{"compound": "38.1Al2O3–31.4Ta2O5–30.5SiO2 glass (mol%)", "method": "r2SCAN", "remark": "a learned potential made the glass", "per-atom formation energy [eV/atom]": -3.005}
{"compound": "hexagonal Gd3CoAlS7", "space_group": "P6_3, #173", "method": "r2SCAN", "NN Al–S separation [Å]": 2.23, "NN Co–S separation [Å]": 2.44, "NN Gd–S separation [Å]": 2.78}
{"compound": "orthorhombic Zr3Ga5", "space_group": "Cmcm, #63", "method": "r2SCAN", "E_form [eV/atom]": -0.67}
{"compound": "Ca2Cu7Zn3", "space_group": "P2/m", "method": "r2SCAN", "CIELAB lightness": 89, "CIELAB a*": 1, "b* coordinate in CIELAB colour space": 14, "colour coordinate C* (CIELAB)": 14}